DFT results

According to PET-OMat-S+D3(BJ) (machine-learned potential), ZnO has a volume of the unit cell (Z = 2) of 48.53 Å³ and a volume per atom of 12.13 Å³.